At the r²SCAN level, ZrHg<sub>2</sub>In [P4/mmm, no. 123] shows a nearest neighbours (Hg–Hg) of 3.09 Å and a nearest neighbours (Zr–In) of 3.09 Å. At the r²SCAN level, Pd6GaBi [P4/mmm] shows a nearest neighbours (Pd–Ga) of 2.73 Å, a nearest neighbours (Pd–Pd) of 2.73 Å and a nearest neighbours (Pd–Bi) of 2.84 Å. According to r2SCAN+U, Li2Mg2MnFe(PO4)4 [P1] has a nearest neighbours (P–O) of 1.51 Å, a nearest neighbours (Mn–O) of 1.91 Å, a nearest neighbours (Fe–O) of 1.95 Å, a nearest neighbours (Li–O) of 1.99 Å and a nearest neighbours (Mg–O) of 1.99 Å. At the r2SCAN+rVV10 level, C<sub>17</sub>H<sub>15</sub>NO<sub>3</sub> [P-1, no. 2] shows a nearest neighbours (H–O) of 1.03 Å, a nearest neighbours (C–H) of 1.08 Å, a nearest neighbours (C–O) of 1.22 Å, a nearest neighbours (O–N) of 1.31 Å, a nearest neighbours (C–N) of 1.34 Å and a nearest neighbours (C–C) of 1.37 Å. At the r²SCAN level, Ba<sub>2</sub>Zn<sub>3</sub>AlSn<sub>4</sub> [P-4m2, no. 115] shows a nearest neighbours (Zn–Sn) of 2.69 Å, a nearest neighbours (Al–Sn) of 2.81 Å and a nearest neighbours (Ba–Sn) of 3.65 Å. According to r²SCAN, Pd5Cu4Au [P4/mmm] has a nearest neighbours (Pd–Cu) of 2.57 Å and a nearest neighbours (Pd–Au) of 2.80 Å. At the r2SCAN+rVV10 level, Rb<sub>3</sub>Ce<sub>2</sub>HfSe<sub>6</sub> [C2/m, no. 12] shows a nearest neighbours (Hf–Se) of 2.74 Å, a nearest neighbours (Ce–Se) of 2.99 Å and a nearest neighbours (Rb–Se) of 3.34 Å. At the r²SCAN level, Li<sub>2</sub>AmN<sub>2</sub> [P-3m1, no. 164] shows a nearest neighbours (Li–N) of 2.07 Å and a nearest neighbours (Am–N) of 2.36 Å. According to r2SCAN+rVV10, SrCa3Cu4 [P3m1] has a nearest neighbours (Cu–Cu) of 2.41 Å, a nearest neighbours (Ca–Cu) of 3.01 Å and a nearest neighbours (Sr–Cu) of 3.17 Å. According to r2SCAN+rVV10, NaHfVSe<sub>4</sub> [Cm, no. 8] has a nearest neighbours (V–Se) of 2.58 Å, a nearest neighbours (Hf–Se) of 2.63 Å and a nearest neighbours (Na–Se) of 2.94 Å. According to r²SCAN, Ca<sub>3</sub>Au<sub>8</sub>Si<sub>3</sub> [C2/m, no. 12] has a nearest neighbours (Au–Si) of 2.40 Å and a nearest neighbours (Ca–Au) of 3.01 Å. According to r²SCAN, V<sub>3</sub>CAs [Cmcm, no. 63] has a nearest neighbours (V–C) of 1.96 Å and a nearest neighbours (V–As) of 2.52 Å.